{"formula": "cubic BaCl2", "sg": "Fm-3m", "xc": "PBEsol", "a-axis lattice constant [angstrom]": 7.245, "density ρ [g/cc]": 3.638, "mean NN distance [angstrom]": 3.137, "lab value": "a = 7.311 Å (fluorite); BaCl2 (orthorhombic, Pnma): density 3.86 g/cm³ (298 K)"}
{"formula": "TaNbC", "sg": "P3m1, No. 156", "xc": "PBEsol", "a-axis lattice constant [angstrom]": 3.103, "unit-cell parameter c [angstrom]": 4.937, "density ρ [g/cc]": 11.54, "mean NN distance [angstrom]": 2.178}
{"formula": "InAlP2", "sg": "P-4m2, No. 115", "case": "Cd substitutional on Al, site fraction 1/8", "xc": "PBE", "a-axis lattice constant [angstrom]": 4.064, "unit-cell parameter c [angstrom]": 5.752, "average distance from the dopant site to its 4 nearest neighbors [angstrom]": 2.567, "change in average atomic volume [%]": 1.390}
{"formula": "magnesium oxide", "sg": "Fm-3m, No. 225", "case": "(111) biaxial strain, ε = -3.6%", "xc": "PBEsol", "a-axis lattice constant [angstrom]": 4.134, "density ρ [g/cc]": 3.795, "mean NN distance [angstrom]": 2.067, "minimum first-shell coordination distance d_min of O [angstrom]": 2.067, "d_max from O to its first coordination shell [angstrom]": 2.067, "perpendicular strain ε⊥ along the (111) normal [%]": 1.261, "lab value": "unstrained MgO (face-centred cubic, Fm-3m): a = 4.213 Å; unstrained MgO (periclase, Fm-3m): density 3.5 g/cm³"}
{"formula": "As4S3Te3", "sg": "C2/m", "xc": "r2SCAN+rVV10", "a-axis lattice constant [angstrom]": 19.97, "lattice constant b [angstrom]": 3.842, "unit-cell parameter c [angstrom]": 6.523, "density ρ [g/cc]": 5.183, "mean NN distance [angstrom]": 2.572, "β (conventional cell) [deg]": 94.35}
{"formula": "ZrSiC2", "sg": "R3m, No. 160", "case": "uniaxial strain ∥ [0001]: +1.5%", "xc": "PBEsol", "a-axis lattice constant [angstrom]": 3.274, "unit-cell parameter c [angstrom]": 17.13, "density ρ [g/cc]": 4.490, "mean NN distance [angstrom]": 1.980, "minimum first-shell coordination distance d_min of C [angstrom]": 1.914, "d_max from C to its first coordination shell [angstrom]": 2.116}
{"formula": "Al2PSb", "sg": "P3m1, No. 156", "xc": "PBEsol", "a-axis lattice constant [angstrom]": 4.095, "unit-cell parameter c [angstrom]": 6.772, "density ρ [g/cc]": 3.490, "mean NN distance [angstrom]": 2.452, "minimum first-shell coordination distance d_min of Al [angstrom]": 2.379, "d_max from Al to its first coordination shell [angstrom]": 2.663}
{"formula": "silicon carbide", "sg": "P3m1, No. 156", "xc": "PBEsol", "a-axis lattice constant [angstrom]": 3.083, "unit-cell parameter c [angstrom]": 7.836, "density ρ [g/cc]": 3.096, "mean NN distance [angstrom]": 1.797, "minimum first-shell coordination distance d_min of Si [angstrom]": 1.886, "d_max from Si to its first coordination shell [angstrom]": 1.903, "lab value": "SiC (α (hexagonal), P63mc): density 3.217 g/cm³"}
{"formula": "CdZnTe2", "sg": "R3m", "case": "Al substituting for Cd, 14.3% Al", "xc": "r²SCAN", "a-axis lattice constant [angstrom]": 4.453, "unit-cell parameter c [angstrom]": 22.18, "average distance from the dopant site to its 4 nearest neighbors [angstrom]": 2.654, "change in average atomic volume [%]": -0.297}
{"formula": "ScInGaN3", "sg": "P3m1, No. 156", "xc": "PBEsol", "a-axis lattice constant [angstrom]": 3.163, "unit-cell parameter c [angstrom]": 7.629, "density ρ [g/cc]": 6.820, "mean NN distance [angstrom]": 2.204}
{"formula": "AlB2-type MgB2", "sg": "P6/mmm", "xc": "PBEsol", "a-axis lattice constant [angstrom]": 3.065, "unit-cell parameter c [angstrom]": 3.494, "density ρ [g/cc]": 2.683, "mean NN distance [angstrom]": 2.009, "lab value": "a = 3.074, c = 3.534 Å, density 2.63 g/cm³ (X-ray density)"}
{"formula": "ScSbGe2Te2", "sg": "P4mm, No. 99", "case": "(001) biaxial strain, ε = +0.5%", "xc": "PBEsol", "a-axis lattice constant [angstrom]": 3.934, "unit-cell parameter c [angstrom]": 9.026, "density ρ [g/cc]": 6.743, "mean NN distance [angstrom]": 2.903, "minimum first-shell coordination distance d_min of Ge [angstrom]": 2.781, "d_max from Ge to its first coordination shell [angstrom]": 2.942}
{"formula": "GaAlN2", "sg": "R3m", "case": "+1% uniaxial strain along [1-100]", "xc": "PBEsol", "a-axis lattice constant [angstrom]": 3.161, "unit-cell parameter c [angstrom]": 15.36, "density ρ [g/cc]": 4.707, "mean NN distance [angstrom]": 1.908, "minimum first-shell coordination distance d_min of N [angstrom]": 1.890, "d_max from N to its first coordination shell [angstrom]": 1.959}
{"formula": "Cr3Si-type Nb3Sb", "xc": "PBEsol", "a-axis lattice constant [angstrom]": 5.235, "density ρ [g/cc]": 9.272, "mean NN distance [angstrom]": 2.695, "lab value": "a = 5.264 Å (β-W), density 9.126 g/cm³ (β-W)"}
{"formula": "HfNbGe2Si2", "sg": "C2", "case": "+1% uniaxial strain along [010]", "xc": "PBE", "a-axis lattice constant [angstrom]": 5.044, "lattice constant b [angstrom]": 8.767, "unit-cell parameter c [angstrom]": 5.119, "density ρ [g/cc]": 7.968, "mean NN distance [angstrom]": 2.642, "minimum first-shell coordination distance d_min of Hf [angstrom]": 2.681}
{"formula": "θ-Al2Cu", "sg": "I4/mcm", "case": "at 6 GPa", "xc": "PBEsol", "a-axis lattice constant [angstrom]": 5.899, "unit-cell parameter c [angstrom]": 4.752, "density ρ [g/cc]": 4.721, "mean NN distance [angstrom]": 2.470, "minimum first-shell coordination distance d_min of Cu [angstrom]": 2.376, "d_max from Cu to its first coordination shell [angstrom]": 2.518, "lab value": "Al2Cu (I4/mcm) at ambient pressure: density 4.35 g/cm³; Al2Cu (Al2Cu type (tI12), I4/mcm) at ambient pressure: a = 6.063, c = 4.872 Å"}